orthorhombic perovskite NaSbO3, for T = 300 K | DFT-r2SCAN | frequency below which heat is carried in 100 nm grains (50%) 107 cm-1 | frequency below which heat is carried in 100 nm grains (90%) 298 cm-1